First-principles data

* Mn₃OF₈ (P1̄, #2): r2SCAN+U other spins edge below the valence band top 1.29 eV, other spins edge above the conduction band bottom 1.94 eV